With optB86b-vdW, we obtain for Ni3CuAl2 (P4/mmm) a volume of the conventional unit cell of 69.69 Å³, a number of atoms in the cell of 6 and a volume per atom of 11.61 Å³.
Calculations on Hf2S3Se (R3m) with r2SCAN+D3(BJ) yield a unit cell volume (hexagonal axes) of 822.3 Å³ and a number of formula units Z of 6.
With PET-MAD-S 1.6 (machine-learned potential), we obtain for RbBi₂Br₇ (#2) a volume of the unit cell of 733.0 Å³ and a number of atoms in the cell of 20.
Calculations on NaLiCaBr₄ (#8) with PET-OMat-S (machine-learned potential) yield a cell volume V (Z = 2) of 428.8 Å³ and a volume per atom of 30.63 Å³.
Calculations on CoSnSi (F-43m) with DFT (LDA) yield a cell volume (Z = 4) of 185.0 Å³ and a volume per atom of 15.41 Å³.
Calculations on GeSc₄Te₇ (#164) with vdW-DF-cx yield a volume of the conventional unit cell of 344.5 Å³, a number of formula units Z of 1 and a volume per atom of 28.71 Å³.
Calculations on InB₃N₄ (#156) with DFT-PBEsol yield a conventional cell volume (8 atoms) of 62.99 Å³ and a volume per atom of 7.874 Å³.
Calculations on Ga2SiTe (I-42d) with r2SCANh yield a unit cell volume of 410.7 Å³ and a number of atoms in the cell of 16.
With r2SCAN+rVV10, we obtain for KPb₂F₅ (#139) a unit cell volume (Z = 2) of 272.5 Å³.
With r2SCAN+rVV10, we obtain for RbTaSiS5 (P-1) a unit cell volume of 386.4 Å³ and a number of atoms in the cell of 16.
With DFT-r2SCAN, we obtain for KLuS₂ (#166) a volume of the conventional unit cell (hexagonal axes) of 296.3 Å³ and a number of formula units Z of 3.
With BLYP, we obtain for ZnGeAsP (#24) a cell volume of 380.4 Å³ and a number of formula units Z of 4.